Simulation summary

Calculations on the Hf4CoP(101) surface (No. 124) (d_slab = 4.0 Å) with PBEsol+DMFT yield a γ of 12.900 mJ/(mol K²).
Calculations on Y3ScO6 (Ia-3) with DFT-r2SCAN yield a heat capacity at constant volume (50 K) of 20 J/(mol K), a heat capacity at constant volume (100 K) of 73 J/(mol K), a heat capacity at constant volume (200 K) of 159 J/(mol K), a heat capacity at constant volume (298 K) of 199 J/(mol K), a heat capacity at constant volume (600 K) of 235 J/(mol K) and a heat capacity at constant volume (1000 K) of 244 J/(mol K).
Calculations on La2In3Al2 (No. 12) with DFT-r2SCAN yield an E_above_hull of 77 meV atom⁻¹, a cohesive energy of 3.68 eV atom⁻¹, a Fermi-level density of states of 0.38 per eV per atom, a bare Sommerfeld coefficient of 6.23 mJ/(mol K²) and a theoretical density of 6.20 g/cm³.
Calculations on non-crystalline hafnium silicon oxynitride (Si/(Hf+Si) = 0.15, N/(N+O) = 0.42) with r²SCAN+rVV10 (remark: a learned potential made the glass) yield a S_vib at T = 300 K of 2.36 k_B per atom and a phonon zero-point energy of 73.4 meV atom⁻¹.